{"compound": "Zr4Pd5Sb5", "space_group": "I-4", "method": "r2SCAN meta-GGA", "Fermi velocity [10⁵ m/s]": 3.07}